ScTiCuZn [F-43m, no. 216] / r2SCAN / magnetic moment at the Sc site 0.17 μ_B / magnetic moment at the Ti site 0.85 μ_B / magnetic moment at the Cu site 0.07 μ_B
NaBa3Ir2O9 [P63/mmc, no. 194] / r2SCAN / mean Bader atomic volume of sodium 6.9 Å³ / mean Bader atomic volume of barium 23.1 Å³ / mean Bader atomic volume of iridium 10.6 Å³ / mean Bader atomic volume of oxygen 13.3 Å³
ZnBrF [P21/c, no. 14] / HSE06 / calculated bandgap in the monolayer limit 5.55 eV
Ag3Ni3PtO8 [C2/m, no. 12] / r²SCAN+U / elastic constant C11 192 GPa / elastic constant C12 76.5 GPa / elastic constant C13 66.5 GPa / elastic constant C22 186 GPa / elastic constant C23 79.4 GPa / elastic constant C33 286 GPa
LiRuSn4 [I4/mcm, no. 140] / r2SCAN / superconducting Tc (mu* = 0.10) 1.2 K / superconducting Tc (mu* = 0.16) 0.27 K
KNaMoS4 [P21/m] / r²SCAN+rVV10 / electron effective mass along [010] 0.56 mₑ / electron effective mass me* at 6° to [10−1] 1.2 mₑ / electron effective mass me* at 9° to [101] 2.2 mₑ
Pm2TbHoN4 [P2/m, no. 10] / r2SCAN / energy spacing of the two uppermost valence bands 0.00 eV
Dy5Tl3 [P63/mcm, no. 193] / r2SCAN / imaginary dielectric function ε2 (interband only) at 0.5 eV 44 / imaginary dielectric function ε2 (interband only) at 0.75 eV 32 / imaginary dielectric function ε2 (interband only) at 1 eV 23 / imaginary dielectric function ε2 (interband only) at 1.25 eV 21 / imaginary dielectric function ε2 (interband only) at 1.5 eV 23 / imaginary dielectric function ε2 (interband only) at 2 eV 19
Ti3Pt4Sb4 [I-42m, no. 121] / HSE06 / electronic part of the relative permittivity (εel) 16.5 / refraction index 4.06 / optical anisotropy Δn 0.096 / R (below Eg) 0.366 / αe 46.9 Å³ per formula unit
NaNbO3 [Pna21, no. 33] / r²SCAN shifted to the HSE06 gap / refractive index for 589 nm light polarised parallel to the a-axis 2.24 / real part of the refractive index for E ∥ b at 589 nm 2.26 / refractive index along the c axis at 589 nm 2.20
Sc3IrCuNiAl3 [P-62m, no. 189] / PET-OMat-S (machine-learned potential) / E_f -0.67 eV/atom
ErCo(CN)6·4H2O [Cmcm] / r²SCAN+rVV10 (remark: 4f levels left out) / E_above_hull 203 meV atom⁻¹ / mass per unit volume 2.53 g/cm^3
La6NiGa2(11-20) surface [P-62m, no. 189], La termination above 2 La and, on the other side, 2 La termination above NiGa2 / r2SCAN / avg. surface energy γs 0.80 J/m^2 / mean tensile surface stress averaged over in-plane directions 0.9 N/m
Co2PtSi4 [R-3m, no. 166] / r2SCAN / elastic constant C11 261 GPa / elastic constant C12 186 GPa / elastic constant C13 109 GPa / elastic constant C33 411 GPa / elastic constant C44 113 GPa / elastic constant C14 15.6 GPa
anatase TiO2 [I41/amd, no. 141], +1.5% uniaxial strain along [110], other dimensions held / DD-RSH-CAM / calculated lowest direct band-gap energy E_dir 4.779 eV [expt.: unstrained TiO2 (anatase, I41/amd): smallest direct gap 3.5 eV]
TiMo11 [C2/m, no. 12], hafnium substitutional on molybdenum (Hf_{Mo}) (site 4 of 5), 1 in 33 / AM05 (remark: doubtful: it includes the strain energy of another functional's geometry) / substitution energy E_sub 0.09 eV
GeNbTe4 [Cmc21, no. 36] / r²SCAN+rVV10 / density of states at the Fermi level 0.51 per eV per atom
orthorhombic GeS / r²SCAN+rVV10 / S11 at 0 K 22.1 1/TPa / S22 at 0 K 15.6 1/TPa / S33 at 0 K 36.6 1/TPa / S12 at 0 K -2.95 1/TPa / S13 at 0 K -1.13 1/TPa / S23 at 0 K -13.7 1/TPa
BaGe(110) surface [Cmcm, no. 63], Ba termination above Ge / r2SCAN / E_vac − EF 1.69 eV
Ba2CrNbO6 [P63/mmc, no. 194], at 600 K / r²SCAN+U / 50% thermal conductivity accumulation frequency at 100 nm grain size 68 cm⁻¹ / 90% thermal conductivity accumulation frequency at 100 nm grain size 306 cm⁻¹
Ba2InAuAs2 [P-6m2, no. 187], on the lattice of Ba2AgAuAs2 / r2SCAN / average nearest-neighbor distance 2.904 Å / mean distance between the indium site and the 3 closest atoms 2.655 Å
Ag2SnTiS4(110) surface [Pmn21, no. 31], 10.5 Å film / HISS / calculated lowest direct band-gap energy E_dir 2.621 eV
KNaLiBr3 [P21/m, no. 11] / r²SCAN+rVV10 / calculated direct band gap 4.97 eV
Pb4GeTeS4 [R3m] / r²SCAN+rVV10 / mass per unit volume 7.27 g/cm^3 / signed distance to the hull of all other phases (positive above) 52 meV atom⁻¹ / E_coh per atom 3.65 eV/atom
EuNi5In [R-3m, no. 166] / r2SCAN / E_f -0.18 eV/atom
ZnCdGa4O8 [C2/m, no. 12], +3.6% shear strain between [001] and [010] / PBEsol (remark: without LO-TO splitting) / highest phonon wavenumber at q = 0 (without LO–TO splitting) 676 cm⁻¹
CF/In2Se3-down bilayer / HSE06 with r²SCAN's spin-orbit shift / calculated band gap Eg of In2Se3-down 1.50 eV / calculated band gap Eg of CF 4.91 eV
VWCr2 [F-43m, no. 216] / r2SCAN / lightness in the CIE L*a*b* color space 80 / CIE a* 1 / b* coordinate in CIELAB colour space -1 / metric chroma C*ab 1
MnBe3 [Pmm2, no. 25] / PBEsol+DMFT at 600 K with a fixed double counting, paramagnetic / band gap of the paramagnetic state from DMFT 0.0 eV / mass renormalisation factor within DMFT 2.37 / DMFT-calculated electronic heat capacity coefficient per f.u. 10.9 mJ/(mol K²) / largest unscreened (instantaneous) local moment along one axis within DMFT 2.31 μ_B / largest long-lived local moment along one axis in paramagnetic DMFT 1.20 μ_B
UVCl6 [C2/m, no. 12] / r²SCAN+U+rVV10 / magnitude of ms(U) with SOC 1.81 μ_B / magnitude of ms(V) with SOC 2.41 μ_B
BaCaMg2In2 [P-3m1, no. 164] / r2SCAN / imaginary dielectric function ε2 (interband only) at 0.5 eV 28 / imaginary dielectric function ε2 (interband only) at 0.75 eV 35 / imaginary dielectric function ε2 (interband only) at 1 eV 31 / imaginary dielectric function ε2 (interband only) at 1.25 eV 19 / imaginary dielectric function ε2 (interband only) at 1.5 eV 16 / imaginary dielectric function ε2 (interband only) at 2 eV 16
Zr4W2Al3C3 [C2/c, no. 15] / r2SCAN / calculated Eg^SOC 0.00 eV